AlB₃Sb₂As₂ (Cm); r2SCAN meta-GGA; unit cell volume: 291.7 Å³; number of formula units Z: 2
C18H11ClN2S (P-1); r²SCAN+rVV10; cell volume V: 712.8 Å³; number of atoms in the cell: 66; volume per atom: 10.80 Å³
monoclinic ZnAs₂; optB88-vdW; unit cell volume (24 atoms): 576.2 Å³
InAgMg₂Se₄ (Cm); PET-OMAD-S (machine-learned potential); unit-cell volume: 426.4 Å³; number of formula units Z: 2; volume per atom: 26.65 Å³
AgBiW2O8 (C2/m); r2SCAN meta-GGA; volume of the conventional unit cell: 643.7 Å³; number of formula units Z: 4
2H-NbSe₂; HSE06+D3(BJ); conventional cell volume (6 atoms): 123.4 Å³
C₆H₅K₂NaO₇ (P1̄); r²SCAN+rVV10; unit cell volume (42 atoms): 451.9 Å³
CuCoTa₂ (I4/mmm); r2SCAN meta-GGA; unit-cell volume: 230.3 Å³; number of formula units Z: 4
Ta₆C₅ (C2/m); r2SCAN meta-GGA; unit cell volume: 264.4 Å³; number of atoms in the cell: 22
chalcopyrite BeSiAs2 (I-42d); MS2; conventional cell volume (Z = 4): 302.2 Å³
LaNaRb₂F₆ (I4/m); PET-MAD-S 1.6 (machine-learned potential); volume of the conventional unit cell: 371.7 Å³; number of atoms in the cell: 20
TiNiLa₂S₆ (Fm3̄m); r2SCAN meta-GGA; unit cell volume (Z = 4): 797.6 Å³
alpha-MoB₂; r2SCAN meta-GGA; cell volume V (3 atoms): 26.23 Å³
ZnAuNd₂Si₂ (P6̄m2); DFT (PBEsol); conventional cell volume: 126.8 Å³; number of formula units Z: 1; volume per atom: 21.14 Å³
Cu₂AgPTe₄ (I4̄2m); PBE0; unit cell volume: 433.6 Å³; number of atoms in the cell: 16; volume per atom: 27.10 Å³
AlSrSiN₃ (P2₁); r²SCAN+rVV10; conventional cell volume (Z = 2): 145.8 Å³; volume per atom: 12.15 Å³
Fe₈Co (I4/mmm); r²SCAN+rVV10; volume of the conventional unit cell (Z = 2): 177.1 Å³
ordered Si₀.₅Ge₀.₁₂₅Sn₀.₃₇₅ (P4̄3m); HSE06 hybrid DFT; unit-cell volume: 204.9 Å³; number of atoms in the cell: 8
rock-salt AgF (Fm3̄m); r2SCAN meta-GGA; unit cell volume: 119.2 Å³; number of formula units Z: 4
CaMg3F8 (Pm-3m); DFT (PBEsol); unit-cell volume (Z = 1): 129.9 Å³
InGaPSb (Cm); PET-MAD-S 1.6+D3(BJ) (machine-learned potential); unit-cell volume: 426.5 Å³; number of formula units Z: 4; volume per atom: 26.66 Å³
Pt₃V₂ (Cmcm); HSE03; unit cell volume (Z = 4): 282.7 Å³
Zn₄Se₃Te (I4̄2m); vdW-DF3-opt1; volume of the conventional unit cell: 381.1 Å³; number of formula units Z: 2
HgN3 (P21/c); r²SCAN+rVV10; conventional cell volume (Z = 4): 252.3 Å³
Al₂GaAs₃ (Imm2); SCAN+rVV10; unit cell volume: 272.2 Å³; number of atoms in the cell: 12
Pt₉MnSb₂ (P4/mmm); r2SCAN meta-GGA; cell volume: 193.2 Å³; number of atoms in the cell: 12
HgNaRbF₆ (P312); PET-MAD-S 1.6 (machine-learned potential); unit cell volume (Z = 1): 175.1 Å³; volume per atom: 19.46 Å³
ordered CdS₀.₆Se₀.₄ (R3m); DFT (PBEsol); unit-cell volume (hexagonal axes, 30 atoms): 780.7 Å³
TaWSi₂ (P6̄m2); DFT-LDA; conventional cell volume (Z = 1): 59.57 Å³
Hf₂PbSrO₆ (P4/mmm); DFT (PBEsol); conventional cell volume (Z = 1): 139.8 Å³
InSbSeTe₂ (C2/m); DFT-LDA; cell volume (20 atoms): 572.1 Å³
Au₅Lu (F4̄3m); AM05+U; unit cell volume (Z = 4): 445.9 Å³